First-principles data

formula & symmetry & functional & result \\
\hline
h-ScRuSi & - & r²SCAN & unit cell volume (Z = 3) 138.6 Å³ \\
RhGa3 & P42/mnm & r²SCAN & volume of the conventional unit cell 276.5 Å³; number of atoms in the cell 16; volume per atom 17.28 Å³ \\
ordered PbHf$_{0.5}$Ti$_{0.5}$O$_{3}$ & I4mm, No. 107 & r²SCAN & unit cell volume (20 atoms) 267.5 Å³; volume per atom 13.38 Å³ \\
HgMoO$_{4}$ & P2/c, No. 13 & r2SCAN+D4 & cell volume V (12 atoms) 154.7 Å³; volume per atom 12.89 Å³ \\
LiGaI4 & P-4m2 & rev-vdW-DF2 & unit-cell volume 207.8 Å³; number of atoms in the cell 6; volume per atom 34.63 Å³ \\
ScInAlN$_{3}$ & P3m1, No. 156 & PBEsol & cell volume 64.04 Å³; number of atoms in the cell 6; volume per atom 10.67 Å³ \\
α-ZrSi & Pnma & PBE & unit-cell volume 142.1 Å³; number of formula units Z 4 \\
Re4S5Se3 & P3m1 & rVV10 & cell volume V 232.9 Å³; number of formula units Z 1; volume per atom 19.41 Å³ \\
SrGeF & R-3m & HSEsol & unit-cell volume (hexagonal axes, 18 atoms) 365.8 Å³; volume per atom 20.32 Å³ \\
MgGeSe$_{3}$ & R-3, No. 148 & PBEsol & conventional cell volume (hexagonal axes, Z = 6) 666.9 Å³ \\
Ta$_{2}$NbWMo$_{2}$ & Cmm2, No. 35 & PBEsol & unit cell volume (Z = 2) 196.6 Å³; volume per atom 16.39 Å³ \\
(SF$_{3}$)(BF$_{4}$) & Pnma, No. 62 & r2SCAN+rVV10 & unit cell volume (Z = 4) 442.4 Å³ \\
LaY2ScP4 & Cmmm & PBEsol & cell volume (Z = 2) 353.4 Å³ \\
CsLaCl$_{4}$ & R-3m, No. 166 & SevenNet-0 (machine-learned potential) & volume of the conventional unit cell (hexagonal axes) 623.0 Å³; number of atoms in the cell 18 \\
Li$_{3}$Au & Fm-3m, No. 225 & PET-OMat-S (machine-learned potential) & cell volume (Z = 4) 247.8 Å³ \\
PtTe$_{2}$ & P-3m1, No. 164 & rev-vdW-DF2 & cell volume (3 atoms) 75.27 Å³; volume per atom 25.09 Å³ \\
Sr2TeCl2 & R-3m & HSE06+D3 & volume of the conventional unit cell (hexagonal axes) 514.9 Å³; number of formula units Z 3; volume per atom 34.33 Å³ \\
CaSn & Cmcm, No. 63 & PET-OMat-S (machine-learned potential) & cell volume V 246.4 Å³; number of atoms in the cell 8 \\
NiAuPb$_{2}$ & P-3m1, No. 164 & PBEsol & unit cell volume 85.42 Å³; number of atoms in the cell 4 \\
CaY$_{2}$Au$_{3}$ & P4/mmm, No. 123 & SCAN+rVV10 & unit cell volume 135.6 Å³; number of atoms in the cell 6; volume per atom 22.60 Å³ \\
Li$_{3}$Ni$_{4}$O$_{7}$ & R3, No. 146 & r2SCAN+U+rVV10 & unit cell volume (hexagonal axes) 352.0 Å³; number of formula units Z 3 \\
Ga$_{2}$CrO$_{5}$ & P2/m, No. 10 & r2SCAN+U+rVV10 & unit-cell volume (64 atoms) 672.6 Å³; volume per atom 10.51 Å³ \\
MnFe$_{2}$Ni$_{2}$ & P4/mmm, No. 123 & MEAM (force field) & conventional cell volume (10 atoms) 116.7 Å³ \\
Ba2SeS3 & P1 & r2SCAN+rVV10 & cell volume (6 atoms) 181.2 Å³ \\
ZnHfO$_{3}$ & R-3, No. 148 & r²SCAN & cell volume V (hexagonal axes) 345.9 Å³; number of atoms in the cell 30 \\
Tl$_{3}$AsO$_{4}$ & P6$_{3}$, No. 173 & r²SCAN & unit cell volume 344.2 Å³; number of formula units Z 2; volume per atom 21.51 Å³ \\
RbIrO$_{4}$ & C2/c, No. 15 & r²SCAN & unit cell volume 436.6 Å³; number of atoms in the cell 24 \\
SnP & P-3m1, No. 164 & r2SCAN+rVV10 & unit cell volume (4 atoms) 99.64 Å³ \\
CaMnSe2O8 & C2/m & HSE06 & volume of the conventional unit cell 346.5 Å³; number of formula units Z 2 \\
IrBr$_{2}$I$_{2}$ & Cmmm, No. 65 & r2SCAN+D3(BJ) & unit-cell volume 287.5 Å³; number of atoms in the cell 10 \\
Sn$_{3}$Si$_{2}$ & R-3m, No. 166 & GFN1-xTB (tight binding) & volume of the conventional unit cell (hexagonal axes) 859.2 Å³; number of formula units Z 6; volume per atom 28.64 Å³ \\
BeNiMnO$_{4}$ & Pnma, No. 62 & r2SCAN+U & cell volume V (Z = 4) 244.7 Å³; volume per atom 8.740 Å³ \\